Formula; Space group; Theory; Result
Tl2Hg3Te4; C2/c; HSEsol; "cell volume V 1144 Å³; number of formula units Z 4"
InCdBiBr4Cl2; C2; r2SCAN+SOC; "volume of the unit cell 625.5 Å³; number of formula units Z 2"
ordered Ag3Sn0.5Ge0.5; Pmm2; DFT (PBE); "conventional cell volume 149.2 Å³; number of atoms in the cell 8; volume per atom 18.66 Å³"
SrPtGe3; Fmm2; DFT (PBEsol); "unit cell volume (Z = 4) 404.7 Å³; volume per atom 20.24 Å³"
ordered Cs0.25K0.75AgF3; P422; SevenNet-l3i5 (machine-learned potential); "cell volume (20 atoms) 345.2 Å³; volume per atom 17.26 Å³"
Pb3CdS2Te2; C2/m; DFT (PBEsol); "volume of the unit cell 445.1 Å³; number of formula units Z 2; volume per atom 27.82 Å³"
CaNdNiTaO6; P-1; r2SCAN+U; unit cell volume (20 atoms) 241.8 Å³
Rb2La2ZnS5; P3m1; r2SCAN+rVV10; volume of the conventional unit cell (Z = 1) 281.4 Å³
delta′-NbN; P63/mmc; DFT (PBEsol); "volume of the unit cell 41.70 Å³; number of formula units Z 2; volume per atom 10.42 Å³"
L21 Ni2MnGa; -; r2SCAN+rVV10; "unit-cell volume 189.8 Å³; number of atoms in the cell 16"
Zr3Zn; Pm-3m; PET-OMat-S (machine-learned potential); "volume of the unit cell 82.39 Å³; number of atoms in the cell 4; volume per atom 20.60 Å³"
SrMn3P2; C2/m; r2SCAN meta-GGA; "volume of the unit cell 441.1 Å³; number of formula units Z 4"
Hf2CoZn; P4/mmm; r2SCAN meta-GGA; "unit cell volume 67.40 Å³; number of atoms in the cell 4"
KNaCu6S4; R-3m; r2SCAN+rVV10; "volume of the conventional unit cell (hexagonal axes) 776.9 Å³; number of formula units Z 3"
BaSrCu2S3; C2/m; r2SCAN meta-GGA; "cell volume 628.0 Å³; number of atoms in the cell 28"
Nb2BAs; P6_3/mmc; PET-OMAD-S (machine-learned potential); "conventional cell volume (8 atoms) 116.8 Å³; volume per atom 14.61 Å³"